Mg4P6N12Te (R3m)
functional: r2SCAN
cell volume V (hexagonal axes, Z = 3): 903.9 Å³

AlCO4 (P-1)
functional: r2SCAN+rVV10
conventional cell volume (72 atoms): 867.6 Å³
volume per atom: 12.05 Å³

VNi2Al (Fm-3m)
functional: PET-OMat-S (machine-learned potential)
volume of the unit cell: 193.6 Å³
number of atoms in the cell: 16
volume per atom: 12.10 Å³

Ag2CdSiS2Se2 (C2)
functional: PET-MAD-S 1.6 (machine-learned potential)
cell volume V (16 atoms): 381.5 Å³
volume per atom: 23.85 Å³

SnIn4Se7 (P-3m1)
functional: r2SCAN+rVV10
conventional cell volume (Z = 1): 308.8 Å³

La2Ta2O5Se2 (I4/mmm)
functional: MACE-MPA-0 (machine-learned potential)
unit cell volume: 390.7 Å³
number of atoms in the cell: 22

Ba15BiCu8W8O48 (Pm)
functional: r2SCAN+U
conventional cell volume: 1086 Å³
number of atoms in the cell: 80

Cd4In3Ga5S16 (P-4)
functional: r2SCAN+rVV10
unit-cell volume: 661.1 Å³
number of formula units Z: 1

Ni6SiGa (P4/mmm)
functional: r2SCAN
unit cell volume: 85.90 Å³
number of formula units Z: 1

Zr3N (R-3c)
functional: r2SCAN
cell volume (hexagonal axes, 24 atoms): 438.0 Å³

lithium arsenide (P6_3/mmc)
functional: PET-OMat-S (machine-learned potential)
unit cell volume (Z = 2): 128.6 Å³

germanium(IV) fluoride (C2/c)
functional: rVV10
conventional cell volume: 285.5 Å³
number of formula units Z: 4

W3S4Se2 (Cm)
functional: rev-vdW-DF2
unit cell volume: 339.5 Å³
number of atoms in the cell: 18
volume per atom: 18.86 Å³

Na2CdGe2Se6 (Cc)
functional: rev-vdW-DF2
unit cell volume (44 atoms): 1217 Å³

RbScO2 (P6_3/mmc)
functional: PET-OMAD-S (machine-learned potential)
unit cell volume (Z = 2): 114.7 Å³
volume per atom: 14.34 Å³

Sr14Fe14O39 (P1)
functional: r2SCAN+U
conventional cell volume: 816.7 Å³
number of formula units Z: 1
volume per atom: 12.19 Å³

Hf3NbO8 (Amm2)
functional: MACE-MPA-0 (machine-learned potential)
cell volume V (24 atoms): 268.1 Å³
volume per atom: 11.17 Å³

holmium tantalate (P2/c)
functional: r2SCAN
cell volume (Z = 2): 145.0 Å³

K2NaZnF6 (I4/m)
functional: MS0
cell volume V: 285.1 Å³
number of atoms in the cell: 20

HfZrSi (Ima2)
functional: r2SCAN+SOC
unit cell volume: 227.3 Å³
number of formula units Z: 4

(SeCl3)(SO3Cl) (P-3)
functional: r2SCAN
cell volume: 428.6 Å³
number of atoms in the cell: 18

RbBa2Pt8 (Cm)
functional: r2SCAN
unit cell volume (66 atoms): 1349 Å³

Al5InPAs5 (Pm)
functional: PET-MAD-S 1.6 (machine-learned potential)
unit cell volume: 280.2 Å³
number of formula units Z: 1

SnGe3STe3 (Pm)
functional: optB88-vdW
unit cell volume: 237.6 Å³
number of formula units Z: 1
volume per atom: 29.70 Å³